First-principles data

triclinic C16H16N2O5Zn in P-1 was studied in r²SCAN+rVV10, where its m*_DOS (electrons) equals 13 mₑ, its conduction-band effective DOS at 300 K equals 1.2e+21 cm⁻³, its energy separation between the two lowest conduction bands equals 0.00 eV, its mh equals 25 mₑ, its hole density-of-states effective mass equals 19 mₑ and its effective density of states at the valence band edge at 300 K equals 2e+21 cm⁻³. cubic Al12RhSc4 in Im-3m was studied in r2SCAN meta-GGA, where its electric field gradient Vzz at Sc equals 1.91 ×10²¹ V/m², its asymmetry parameter of the electric field gradient at Sc equals 0.00, its magnitude of the Sc quadrupole coupling constant equals 10.1 MHz, its maximum scandium nuclear quadrupole resonance (NQR) frequency equals 2.17 MHz and its electric field gradient Vzz at Rh equals 0.00 ×10²¹ V/m². orthorhombic CaO6SnTi2 in Amm2 was studied in r2SCAN meta-GGA, where its Fröhlich α (electrons) equals 2.61, its e⁻ polaron binding energy equals 204 meV, its electron polaron mass equals 3.0 mₑ, its hole polaron binding energy equals 206 meV and its effective longitudinal optical phonon frequency equals 77 meV. NpSe in Fm-3m was studied in r²SCAN+rVV10, where its average Bader charge of Np equals 1.47 e and its average Bader charge of Se equals -1.47 e. Within r²SCAN+U, Fr3NpF7 in Cm is found to have a local magnetic moment on Np of 2.60 μ_B. Substitutional Mg on the Cu site in tetragonal BCuHg2S4 in I-4 (under the most favorable growth conditions for the defect) was studied in r²SCAN with HSE06 band edges (remark: further charges may be stable), where its formation energy E_f of the defect with charge +1 for a Fermi level at the top of the valence band equals -0.25 eV and its formation energy E_f of the defect with charge 0 for a Fermi level at the top of the valence band equals 0.99 eV. trigonal Al4C2SSe in P3m1 was studied in HSE06 hybrid DFT, where its calculated min. direct gap equals 3.95 eV and its calculated electronic band gap Eg with SOC included equals 3.21 eV. hexagonal GaRhTi in P63/mmc was studied in r2SCAN meta-GGA, where its electric field gradient Vzz at Ga equals 5.80 ×10²¹ V/m², its asymmetry parameter of the electric field gradient at Ga equals 0.01, its magnitude of the Ga quadrupole coupling constant equals 24.0 MHz and its maximum gallium nuclear quadrupole resonance (NQR) frequency equals 12.0 MHz.